When holes in CaGe(BO3)2 (R-3) is calculated with HSE06+SOC, the Seebeck coefficient at 600 K (doping 1e+18 per cm³) is 867 μV/K, the Seebeck coefficient at 600 K (doping 1e+19 per cm³) is 669 μV/K, the Seebeck coefficient at 600 K (doping 1e+20 per cm³) is 471 μV/K and the Seebeck coefficient at 600 K (doping 1e+21 per cm³) is 274 μV/K.

We ran r²SCAN on Fe2Pd3 (Cmcm) and found that its density is 10.10 g/cm³, its energy above competing phases is 33 meV/atom, its cohesive energy is 4.44 eV/atom and its states at Fermi level is 0.52 per eV per atom.

When IOF3 (P2_12_12_1) is calculated with r²SCAN shifted to the HSE06 gap+SOC, the refractive index at long wavelengths is 1.80, the electronic permittivity is 3.22, the refractive index at 589 nm is 1.84, the birefringence at long wavelengths is 0.088, the birefringence at 589 nm is 0.098 and the Abbe number is 27.

We ran r²SCAN on BeZn3SeTeS2 (Pmm2) and found that its density is 4.718 g/cm³, its mean distance to the nearest neighbour is 2.305 Å, its lattice constant a is 3.909 Å, its lattice constant b is 7.816 Å, its lattice constant c is 5.482 Å and its mean distance from Te to its 4 nearest neighbours is 2.575 Å.

When BaAgAu2 (R-3m) is calculated with r²SCAN, the width of hyperbolic range is 0.03 eV and the mean interband ε2 from 800 to 2500 nm is 22.

When RbAgFeF6 (P-42_1m) is calculated with r²SCAN+U, the volume is 16.3 Å³ per atom.

When SrRh2Ga3 (Cmcm) is calculated with r²SCAN (remark: metallic, and in good metals electrons carry most of the heat), the bulk over shear modulus is 2.26, the longitudinal sound speed is 4.66 km/s, the transverse sound speed is 2.46 km/s, the mean sound speed is 2.75 km/s, the Debye temperature is 309 K and the minimum lattice thermal conductivity is 0.76 W/(m K).

When Sr6Rh2Ag (P-31m) is calculated with r²SCAN, the electrons per atom (filled shells, Rh 4d) is 9.2, the band centre from the Fermi level (filled shells, Rh 4d) is -1.49 eV, the electrons per atom (filled shells, Ag 4d) is 9.9 and the band centre from the Fermi level (filled shells, Ag 4d) is -4.99 eV.